DFT results

r2SCAN+rVV10 gives AgCuI2 in Pmn21, no. 31 a unit-cell volume (8 atoms) of 242.4 Å³.

DFT (LDA) gives MgCd4S4Se in I-4m2 a unit-cell volume (20 atoms) of 478.9 Å³ and a volume per atom of 23.95 Å³.

DFT-PBEsol gives Heusler AuAgZn2 a unit-cell volume (16 atoms) of 243.0 Å³.

PET-MAD-S 1.6 (machine-learned potential) gives Cs2HBr in P4/mmm, no. 123 a unit-cell volume of 139.3 Å³, a number of formula units Z of 1 and a volume per atom of 34.83 Å³.

EAM (force field) predicts that AlPb in C2/m has a unit-cell volume (8 atoms) of 196.2 Å³.

hybrid DFT (HSE06) predicts that Mg2AgInTe4 in I-42m, no. 121 has a unit-cell volume of 543.2 Å³, a number of formula units Z of 2 and a volume per atom of 33.95 Å³.

DFT-PBEsol gives PbHg4S2Se3 in Imm2 a unit-cell volume of 585.2 Å³ and a number of atoms in the cell of 20.

r2SCAN+rVV10+SOC gives IrRhZnGa in F-43m, no. 216 a unit-cell volume of 213.6 Å³ and a number of formula units Z of 4.

DFT (r2SCAN) gives CdTiSeO6 in P312, no. 149 a unit-cell volume of 103.9 Å³ and a number of atoms in the cell of 9.

PET-OMat-S (machine-learned potential) gives CoNiSi4 in P4/nmm, no. 129 a unit-cell volume (12 atoms) of 155.6 Å³.

DFT-PBEsol predicts that Zr3MoCN3 in P4/mmm, no. 123 has a unit-cell volume (Z = 1) of 91.67 Å³.

DFT (r2SCAN) predicts that Ca2Ga5Ge in Cmcm, no. 63 has a unit-cell volume of 664.0 Å³ and a number of atoms in the cell of 32.

DFT-PBEsol predicts that PbCd5S3Se3 in Cm, no. 8 has a unit-cell volume (Z = 2) of 664.7 Å³.

WC predicts that Pd2CuSn4 in R-3m, no. 166 has a unit-cell volume (hexagonal axes, 21 atoms) of 438.5 Å³.

DFT-PBEsol predicts that Ag2CaSnSe4 in I-42m, no. 121 has a unit-cell volume (Z = 2) of 454.1 Å³.

DFT-PBE gives rubidium aluminate in Fd-3m, no. 227 a unit-cell volume (32 atoms) of 534.4 Å³.

DFT (r2SCAN) predicts that ScPd6Bi in P4/mmm, no. 123 has a unit-cell volume (8 atoms) of 131.4 Å³.

DFT-PBEsol predicts that Hf2V2CN2 in Imm2, no. 44 has a unit-cell volume (Z = 2) of 161.2 Å³.

Stillinger-Weber (force field) gives Cd3SSeTe in P63mc, no. 186 a unit-cell volume (12 atoms) of 343.5 Å³ and a volume per atom of 28.63 Å³.

DFT-PBEsol gives BaY2S2Se2 in Cccm a unit-cell volume (Z = 4) of 853.7 Å³.

MACE-MPA-0 (machine-learned potential) gives InAlPSb in P3m1, no. 156 a unit-cell volume of 112.4 Å³ and a number of formula units Z of 1.

DFT (r2SCAN) gives CoNi5Ir2 in Pbam, no. 55 a unit-cell volume of 187.2 Å³ and a number of formula units Z of 2.

PET-MAD-S 1.6 (machine-learned potential) gives Zr2SnPbH6 in Amm2, no. 38 a unit-cell volume (20 atoms) of 253.2 Å³.

DFT (r2SCAN) predicts that Ba2BiNbO6 in C2/m has a unit-cell volume of 315.5 Å³ and a number of atoms in the cell of 20.